Computed values

1. Mn₄O₇F (P1): r2SCAN+U spin polarisation of current 100 %
2. Cu₂TbSi₂ (I4/mmm): r2SCAN (remark: metallic, and in good metals electrons carry most of the heat) bulk over shear modulus 1.57, longitudinal sound speed 5.66 km/s, transverse sound speed 3.33 km/s, mean sound speed 3.69 km/s, Debye temperature 439 K, minimum lattice thermal conductivity 1.1 W/(m K)
3. Ni₃Sc (P6₃/mmc): r2SCAN net moment 0.14 μB/atom
4. Ca₇LiGe₃H₃ (Pnma): r2SCAN electrons per atom (filled shells, Ge 4s) 1.7, band centre from the valence band top (filled shells, Ge 4s) -7.28 eV, electrons per atom (filled shells, Ge 4p) 4.5, band centre from the valence band top (filled shells, Ge 4p) -0.94 eV, electrons per atom (filled shells, H 1s) 1.6, band centre from the valence band top (filled shells, H 1s) -4.36 eV
5. HfZrB2 (Amm2): PBEsol lowest optical phonon at the zone centre (negative if imaginary) 194.6 cm⁻¹, electron-phonon coupling constant λ 0.433, electrons' mean free path at 300 K 4.366 nm
6. NpCu₂Ba₂S₅ (C2/m): HSE06 theoretical band gap 1.59 eV
7. CuCa₂O₂F₂ (I4/mmm): r2SCAN+U mean Bader charge (Ca) 1.64 e, mean Bader charge (Cu) 1.05 e, mean Bader charge (O) -1.31 e, mean Bader charge (F) -0.86 e
8. alpha-ThSi2-type lanthanum disilicide (I4₁/amd): PBEsol phonon-limited resistivity at 300 K 20.1 μΩ cm; vs observed: resistivity = 274 μΩ cm (298 K)